DFT results

Crystal; Symmetry; Case; Method; Remark; Energy relative to the ferromagnetic start [meV per Co atom]
CoAg; R-3m; nonmagnetic calculation; DFT-LDA; doubtful: it includes the strain energy of another functional's geometry; 215.7